Simulation summary

Crystal  Symmetry  Functional  Result
Cs3ClBr2  Immm  vdW-DF2  conventional cell volume (12 atoms) 580.5 Å³
AlWO4  C2/m  r2SCAN+U  unit cell volume 237.8 Å³; number of atoms in the cell 24